{"compound": "HgBr2 (mercury dibromide)", "space_group": "P-3m1", "system": "electron carriers", "method": "r2SCAN+SOC", "thermoelectric power (TEP) at 900 K with doping of 1e+18 per cubic centimetre [uV/K]": -478, "thermoelectric power (TEP) at 900 K with doping of 1e+19 per cubic centimetre [uV/K]": -284, "thermoelectric power (TEP) at 900 K with doping of 1e+20 per cubic centimetre [uV/K]": -130}
{"compound": "NbNi3 in contact with diamond(001)", "method": "DFT-r2SCAN", "interfacial energy [J/m^2]": 4.25}